r²SCAN+rVV10 gives PtS2Br6 in P-1 a lattice energy (E_latt) of 243.8 kJ/mol.

r²SCAN+D4 predicts that VOIBr6 in P-1 has a lattice energy (E_latt) of 158.4 kJ/mol.

PBE+D3 predicts that CCl4 in I-42m has a lattice energy (E_latt) of 42.8 kJ/mol.

r²SCAN+D4 gives P4S5 in P21/m a lattice energy (E_latt) of 118.8 kJ/mol.

r²SCAN+D4 predicts that aluminium triiodide (AlI3) in P2_1/c has a lattice energy (E_latt) of 97.5 kJ/mol.

r²SCAN+rVV10 predicts that phosphorus(III) bromide (PBr3) in Pnma has a lattice energy (E_latt) of 61.5 kJ/mol.